lacunar spinel AlV4S8(110) surface (F-43m), S-terminated, with S and V beneath; r²SCAN; tensile surface stress averaged over directions -0.2 N/m